formula	symmetry	functional	minimum pitch between two waveguides at 633 nm [nm]
Ba3Sn2O7	I4/mmm	MPB, on r2SCAN with the gap of HSE06	1137